First-principles data

* tetragonal Mg4As2S (I-42d, no. 122), (100) surface plane: r²SCAN surface ionization potential 5.19 eV
* C16H26Cu2N4O12 (P-1), (010) surface, ending in H (out of H2O) over 2 H (out of 6 H), C, H (out of H2O), H, C, H (out of HO), C and CO2, from the bulk band edges: HSE surface ionization potential 6.31 eV
* BaSm2PtO5 (P4/mbm), (100) surface, ending in Sm over 2 O, from the bulk band edges: HSE (remark: 4f levels left out) surface ionization potential 4.22 eV
* monoclinic BeGeAsP (Cc, no. 9), (001) surface plane, outermost layer half a layer of AsP, subsurface BeGe, from the bulk band edges: HSE surface ionization potential 5.67 eV
* FeSi-type RuGe, (111) surface plane, outermost layer 3 Ru, subsurface 3 Ge, from the bulk band edges: HSE surface ionization potential 4.62 eV
* Cu10Hg3Zn2Sn5S20 (C2), (11-4) surface, ending in Cu10S10 over Hg3Zn2Sn5S10, from the bulk band edges: r²SCAN surface ionization potential 5.60 eV
* Bi4SnS7 (P-3m1), (0001) surface, ending in S over Bi, S and Bi, from the bulk band edges: r²SCAN+rVV10 surface ionization potential 6.12 eV
* MgMnSe2 (P-4m2), (112) surface: r²SCAN surface ionization potential 5.89 eV
* orthorhombic Ga5P2AsSb2 (Imm2, no. 44), (100) surface plane, 8.1 Å thick film: HSE surface ionization potential 5.04 eV
* orthorhombic H2SiCO (Cmc21, no. 36), (010) surface plane: r²SCAN+rVV10 surface ionization potential 5.39 eV
* trigonal V2MnBaK2O8 (P-3m1, no. 164), (11-20) surface plane: r²SCAN surface ionization potential 5.02 eV
* Ti2Ni2GaSb (I-42d), (001) surface, ending in Ti over GaSb, from the bulk band edges: HSE surface ionization potential 4.65 eV